DFT results

ZrMoMn<sub>4</sub> (F-43m, cubic) was studied in DFT-r2SCAN, where its ΔE<sub>f</sub> equals 0.01 eV/atom.

NaYbAs<sub>2</sub>O<sub>7</sub> (C2, monoclinic) was studied in DFT-r2SCAN, where its ΔE<sub>f</sub> equals -2.05 eV/atom.

aluminum monotelluride (I4/mcm, tetragonal) was studied in optB86b-vdW (remark: doubtful: it includes the strain energy of another functional's geometry), where its ΔE<sub>f</sub> equals -0.18 eV/atom.

Within HSE06+D3, (C<sub>2</sub>N<sub>2</sub>)(Cl<sub>2</sub>) (R-3m, rhombohedral) is found to have a ΔE<sub>f</sub> of 0.45 eV/atom.

Within DFT-r2SCAN, Th<sub>2</sub>TiWN<sub>6</sub> (R3, rhombohedral) (non-spin-polarized) is found to have a ΔE<sub>f</sub> of -1.55 eV/atom.

TiMoCu (P4/nmm, tetragonal) was studied in AM05, where its ΔE<sub>f</sub> equals -0.16 eV/atom.

Cs<sub>2</sub>K (I4/mmm, tetragonal) was studied in r2SCAN+rVV10, where its ΔE<sub>f</sub> equals -0.01 eV/atom.

Ag2(PF6)F2 (P-3m1) was studied in DFT-r2SCAN, where its ΔE<sub>f</sub> equals -2.07 eV/atom.

CaTiSiGeO<sub>7</sub> (P1, triclinic) was studied in DFT-PBEsol, where its ΔE<sub>f</sub> equals -2.75 eV/atom.

SrMg<sub>4</sub>Pt<sub>2</sub> (P4<sub>2</sub>/mnm, tetragonal) was studied in DFT-r2SCAN, where its ΔE<sub>f</sub> equals -0.69 eV/atom.

Ti3Te (Pm-3m) was studied in PET-OMAD-S (machine-learned potential), where its ΔE<sub>f</sub> equals -0.34 eV/atom.

Mg<sub>2</sub>Cd<sub>4</sub>TeSe<sub>5</sub> (P1, triclinic) was studied in DFT-PBEsol, where its ΔE<sub>f</sub> equals -0.72 eV/atom.